{"compound": "aluminium arsenate", "space_group": "Cmmm, #65", "method": "r2SCAN+rVV10", "cell volume V (Z = 2) [Å³]": 106.7}
{"compound": "antiperovskite Li3OF", "space_group": "Pm-3m, #221", "method": "LDA", "cell volume V [Å³]": 46.51, "number of formula units Z": 1}
{"compound": "GaHgCsF6", "space_group": "P312, #149", "method": "PET-MAD-S 1.6 (machine-learned potential)", "cell volume V [Å³]": 178.6, "number of formula units Z": 1}
{"compound": "Ga2InSb3", "space_group": "P3m1, #156", "method": "PBE", "cell volume V (6 atoms) [Å³]": 193.0}
{"compound": "NaCd6F12", "space_group": "R-3", "method": "r2SCAN", "cell volume V (hexagonal axes) [Å³]": 818.5, "number of atoms in the cell": 57, "volume per atom [Å³]": 14.36}
{"compound": "Pd9AlIn2", "space_group": "Immm", "method": "HSEsol", "cell volume V [Å³]": 361.5, "number of atoms in the cell": 24}
{"compound": "fluorite-type cobalt disilicide", "method": "r2SCAN", "cell volume V [Å³]": 150.1, "number of atoms in the cell": 12}
{"compound": "CdRbSb", "space_group": "P4/nmm, #129", "method": "rSCAN", "cell volume V [Å³]": 208.2, "number of atoms in the cell": 6}
{"compound": "tetragonal AuCsI3", "method": "HSE06", "cell volume V [Å³]": 892.6, "number of formula units Z": 4, "volume per atom [Å³]": 44.63}
{"compound": "GaB2As3", "space_group": "P3m1, #156", "method": "PBEsol", "cell volume V [Å³]": 196.0, "number of formula units Z": 2}
{"compound": "Sr4CaBi2O2", "space_group": "P4/mmm", "method": "SevenNet-0 (machine-learned potential)", "cell volume V (9 atoms) [Å³]": 258.8}
{"compound": "PbSi3C4", "space_group": "P-43m, #215", "method": "PBEsol", "cell volume V (Z = 1) [Å³]": 95.62}
{"compound": "MgIr2Al2", "space_group": "Pmmn", "method": "PET-MAD-S 1.6 (machine-learned potential)", "cell volume V (10 atoms) [Å³]": 162.4}
{"compound": "BiCa4SbO", "space_group": "Cmcm, #63", "method": "r2SCAN", "cell volume V (28 atoms) [Å³]": 731.7, "volume per atom [Å³]": 26.13}
{"compound": "GaRuAg", "space_group": "Pmmm, #47", "method": "LAK", "cell volume V [Å³]": 58.33, "number of formula units Z": 1, "volume per atom [Å³]": 19.44}
{"compound": "MnCsS2", "space_group": "C2/c, #15", "method": "r2SCAN+rVV10", "cell volume V (16 atoms) [Å³]": 480.8}